First-principles data

## ordered Hf0.5Zr0.5O2 in I-4m2
r²SCAN results
remark: without LO-TO splitting
highest zone-center phonon frequency: 637 cm-1

## CsCl-type TlLa
the RPA on formation and cohesion (on PBEsol's orbitals) results
formation energy by the RPA: -0.47 eV per atom

## CrBeN2 in P63mc
r²SCAN results
bulk modulus: 294 GPa

## AlZnNi2 in P-3m1
r²SCAN results
density: 7.47 g/cm³
energy above competing phases: 2 meV/atom
cohesive energy: 4.06 eV/atom
states at Fermi level: 0.47 per eV per atom

## perovskite KMgF3 in Pm-3m, +0.8% biaxial strain in the (001) plane
HSE results
calculated smallest direct gap: 9.737 eV

## ScTlS2 in P63/mmc
GGA-PBE results
formation energy: -1.4 eV/atom

## zinc monoselenide
r²SCAN, averaged at 300 K results
mean hole mass: 0.67 mₑ
experiment: hole mass 0.6 m_e (zincblende, 300 K)

## Bi2AgS3Cl in P21/m
r²SCAN+rVV10 results
density: 6.74 g/cm³
energy above competing phases: -9 meV/atom
cohesive energy: 3.25 eV/atom